First-principles data

At the r2SCAN+rVV10 level, ClGaNiS2 (Cc) shows a cell volume of 2789 Å³ and a number of formula units Z of 28.
According to DFT (PBEsol), BaCuP (P63/mmc) has a unit cell volume of 134.4 Å³, a number of formula units Z of 2 and a volume per atom of 22.40 Å³.
At the B3LYP level, A15 Nb3Pb shows a unit cell volume (8 atoms) of 157.2 Å³.
At the PET-OMat-S (machine-learned potential) level, SrRhCoAs2 (I-4m2) shows a volume of the unit cell of 194.2 Å³, a number of formula units Z of 2 and a volume per atom of 19.42 Å³.
At the DFT (r2SCAN) level, Eu2O7Tc2 (Fd-3m) shows a unit cell volume of 1111 Å³ and a number of atoms in the cell of 88.
According to DFT (r2SCAN), Cu2P2Sr (I4/mmm) has a conventional cell volume (Z = 2) of 166.1 Å³.
At the r2SCAN+U level, CuFeO5SrTm (P4mm) shows a cell volume V of 110.1 Å³ and a number of formula units Z of 1.
According to DFT (r2SCAN), NbFeB3 (Cmcm) has a unit cell volume of 176.4 Å³, a number of formula units Z of 4 and a volume per atom of 8.820 Å³.